Simulation summary

HSE06 run on Ti2GaC MAX phase, Ir atom occupying a Ga lattice site (IrGa), site fraction 1/8 (remark: doubtful: it includes the strain energy of another functional's geometry) finished: ΔE_sub = 1.07 eV